Computed values

Crystal; Symmetry; Theory; Magnetic moment [μB per formula unit]
tetragonal Ir₇Zr₂Te; I4/mmm, no. 139; GGA-PBE; 0.00